Calculated properties

- CuSi2P3 (space group Cc): hybrid DFT (HSE06) net moment m per formula unit 0.00 μB
- bismuth antimonide (space group R3m): r2SCAN+rVV10 magnetic moment 0.00 μB/formula unit
- calcium hexafluoroplatinate(IV) (space group R-3): DFT (r2SCAN) net magnetic moment 0.00 μB per formula unit
- Pt3AlO2 (space group P-3m1): DFT (r2SCAN) (remark: the magnetic order is undecided) net magnetic moment 0.19 μB/formula unit
- K2NbSbO6 (space group R-3m): DFT (r2SCAN) total magnetic moment 0.00 μB per formula unit
- Ti3Al (space group P63/mmc): DFT (r2SCAN) net magnetic moment 0.00 μB/formula unit
- CdIrF6 (space group R-3): r2SCAN+D3(BJ) magnetic moment per formula unit 1.00 μB
- Pb2FeBiO6 (space group P4/mmm): DFT-PBE (remark: another spin order may be lower) total magnetic moment 3.72 μB/formula unit